According to DFT (r2SCAN), Y2TiIr4Ga3 in P-4m2 has a unit-cell volume (Z = 1) of 181.1 Å³ and a volume per atom of 18.11 Å³.
At the rev-vdW-DF2 level, BiSb$_{3}$Se$_{3}$Te$_{3}$ in R3m, #160 shows a volume of the conventional unit cell (hexagonal axes, 30 atoms) of 907.9 Å³.
According to DFT-PBE, Ga$_{3}$P$_{2}$Sb in P3m1, #156 has a cell volume of 142.3 Å³ and a number of atoms in the cell of 6.
At the Stillinger-Weber (force field) level, Hg$_{4}$S$_{2}$SeTe in P3m1, #156 shows a unit cell volume of 443.7 Å³ and a number of formula units Z of 2.
According to optB88-vdW, Sc$_{2}$NiPd in P4/mmm, #123 has a cell volume of 67.14 Å³ and a number of formula units Z of 1.
At the DFT-PBE level, CoZnSe$_{2}$ in Cm, #8 shows a volume of the unit cell of 184.0 Å³ and a number of atoms in the cell of 8.
According to PET-OMat-S (machine-learned potential), ScAlN$_{2}$ in P$\bar{6}$m2, #187 has a unit cell volume of 47.79 Å³, a number of formula units Z of 1 and a volume per atom of 11.95 Å³.
At the DFT-PBEsol level, GdMnFeSi2 in I-4m2 shows a unit cell volume of 150.0 Å³ and a number of atoms in the cell of 10.
According to DFT (r2SCAN), Ca$_{4}$GeTe$_{2}$S$_{3}$ in C2, #5 has a volume of the conventional unit cell (Z = 2) of 535.5 Å³ and a volume per atom of 26.78 Å³.
At the DFT (r2SCAN) level, CaZnAl$_{2}$ in R$\bar{3}$m, #166 shows a cell volume (hexagonal axes, 12 atoms) of 264.1 Å³ and a volume per atom of 22.00 Å³.
At the DFT-PBEsol level, CdHg4Zn3Se8 in R3m shows a conventional cell volume (hexagonal axes, 48 atoms) of 1259 Å³.
According to DFT-PBE, AgSe$_{3}$S$_{6}$ in C2, #5 has a unit cell volume (Z = 4) of 1325 Å³.
At the DFT (r2SCAN) level, BiPO4 in Cmcm shows a cell volume V of 322.3 Å³, a number of formula units Z of 4 and a volume per atom of 13.43 Å³.
At the SevenNet-l3i5 (machine-learned potential) level, CeN in Fm$\bar{3}$m, #225 shows a unit-cell volume of 128.6 Å³ and a number of formula units Z of 4.
According to DFT (r2SCAN), Cd$_{3}$S$_{2}$Te in P6$_{3}$mc, #186 has a unit cell volume of 341.1 Å³, a number of atoms in the cell of 12 and a volume per atom of 28.43 Å³.
At the DFT (r2SCAN) level, Sr9Ca9Ni2 in R3m shows a cell volume (hexagonal axes) of 2694 Å³ and a number of formula units Z of 3.
At the DFT (r2SCAN) level, B3 MgSe shows a unit cell volume of 209.4 Å³, a number of formula units Z of 4 and a volume per atom of 26.18 Å³.
At the MACE-MPA-0+D3(BJ) (machine-learned potential) level, AsSeCl in P3m1, #156 shows a unit cell volume (3 atoms) of 78.01 Å³.
According to MACE-MPA-0 (machine-learned potential), Fe5Zn in Cmmm has a cell volume of 145.7 Å³, a number of atoms in the cell of 12 and a volume per atom of 12.14 Å³.
According to PET-OMat-S (machine-learned potential), TiCr$_{2}$MnO$_{8}$ in Cm, #8 has a unit cell volume of 280.5 Å³ and a number of atoms in the cell of 24.
According to SevenNet-0 (machine-learned potential), WMo5Al2 in P-4m2 has a unit cell volume of 123.6 Å³ and a number of formula units Z of 1.
According to DFT-PBEsol, MgZn$_{2}$O$_{3}$ in P3m1, #156 has a unit cell volume (12 atoms) of 141.8 Å³.
At the rVV10 level, Mo$_{2}$Ta$_{2}$S$_{3}$Te$_{5}$ in P3m1, #156 shows a cell volume V of 288.4 Å³ and a number of formula units Z of 1.
According to DFT (r2SCAN), In$_{4}$NP$_{2}$As in Pm, #6 has a volume of the unit cell (8 atoms) of 187.5 Å³.
At the PET-OMat-S (machine-learned potential) level, TaNbN$_{2}$ in P$\bar{6}$m2, #187 shows a volume of the conventional unit cell of 88.11 Å³, a number of formula units Z of 2 and a volume per atom of 11.01 Å³.
At the DFT (r2SCAN) level, Sr$_{4}$PdTi$_{3}$O$_{12}$ in P$\bar{1}$, #2 shows a unit cell volume of 238.8 Å³, a number of formula units Z of 1 and a volume per atom of 11.94 Å³.
At the r2SCAN+rVV10 level, LiSiO in P$\bar{3}$m1, #164 shows a unit cell volume (6 atoms) of 75.96 Å³.
According to MEAM (force field), Cr2Fe in Fmmm has a cell volume of 142.6 Å³ and a number of atoms in the cell of 12.
At the DFT-PBEsol level, NaSrCdBi in F$\bar{4}$3m, #216 shows a unit cell volume of 477.9 Å³, a number of formula units Z of 4 and a volume per atom of 29.87 Å³.
At the MS1 level, AlIn5As6 in P-31m shows a volume of the conventional unit cell of 268.9 Å³, a number of formula units Z of 1 and a volume per atom of 22.41 Å³.
At the PET-MAD-S 1.6 (machine-learned potential) level, SrMg4 in Fmmm shows a cell volume V (Z = 4) of 595.4 Å³.
According to hybrid DFT (HSE06), AgCuTiTe3 in C2/m has a volume of the conventional unit cell (24 atoms) of 603.6 Å³.